Q: What does DFT-HSE06 give for B-type Lu2O3?
A: The volume of the unit cell is 389.1 Å³ and the number of formula units Z is 6.

Task: estimate the DFT-r2SCAN result for Ti3WRu4 [Pmmm].
Answer: volume of the unit cell (8 atoms) 116.1 Å³